Formula	Symmetry	Case	Theory	Remark	Result
K2AcScTe4	P2/m	-	r2SCAN+rVV10	-	occupied Ac 5f band center relative to the valence band maximum -2.24 eV; number of 5s electrons per tellurium atom in filled states 1.7; occupied Te 5s band center relative to the valence band maximum -9.95 eV; number of 5p electrons per tellurium atom in filled states 4.8; occupied Te 5p band center relative to the valence band maximum -1.57 eV
BaAl3Si	I4mm	-	PET-MAD-S 1.6 (machine-learned potential)	without LO-TO splitting	highest-frequency Γ mode without LO–TO splitting 330 cm⁻¹
tetragonal Pm4TlSe3	No. 139	-	r2SCAN+rVV10	-	mean atomic volume 27.2 Å3/atom
GaBF4	Pnma	-	DFT (r2SCAN)	-	net magnetization 0.00 Bohr magnetons per atom
monoclinic CrBi4S7	No. 12	-	DFT (r2SCAN)	-	N(E_F) including spin-orbit coupling 0.10 per eV per atom
tetragonal Au8Mo	No. 139	-	EAM (force field)	-	lowest optical phonon frequency at Γ (imaginary shown as negative) 62.22 cm⁻¹
triclinic Ag3Rb3SbSe8	No. 1	middle pair	DFT (LDA)	doubtful: it includes the strain energy of another functional's geometry	binding energy E_b of the defect pair (negative for attraction) -0.148 eV
tetragonal Ga2SiTe	No. 122	-	r2SCAN with spin–orbit coupling	The undoped crystal's own electrons and holes change the coefficient by 10 μV/K or more up to 10¹⁸ per cm³ at 900 K, and the second set's often at heavier doping and lower temperature too. Those values hang on the gap, and on giving electrons and holes the same relaxation time. r2SCAN usually makes a gap too narrow. HSE06 gives these bands a gap of 1.28 eV	thermopower S (undoped, a direction, 600 K) -180 μV K⁻¹; thermopower S (undoped, a direction, 900 K) -150 μV K⁻¹; c-axis Seebeck coefficient α_c (undoped, T = 600 K) 36 μV K⁻¹; c-axis Seebeck coefficient α_c (undoped, T = 900 K) -29 μV K⁻¹
rhombohedral IrBaF6	No. 148	-	DFT (r2SCAN)	-	Curie temp. 0.55 K; mean-field ordering temperature 0.77 K; Curie-Weiss temperature θ_CW 0.77 K; magnon band width 0.90 meV; quadratic spin-wave dispersion coefficient 1.7 meV Å²; exchange stiffness A 0.01 pJ/m
hexagonal Sr3Ba4	No. 191	-	DFT (r2SCAN)	-	N(E_F) 0.84 per eV per atom
monoclinic AsTe2	No. 12	-	r2SCAN+rVV10	-	Fermi-level DOS projected onto As 4s orbitals (per eV per As atom) 0.058; Fermi-level DOS projected onto As 4p orbitals (per eV per As atom) 0.19; Fermi-level DOS projected onto Te 5s orbitals (per eV per Te atom) 0.015; Fermi-level DOS projected onto Te 5p orbitals (per eV per Te atom) 0.41
cubic Th6NiCl15	No. 229	-	r2SCAN+rVV10	-	calculated energy gap 0.00 eV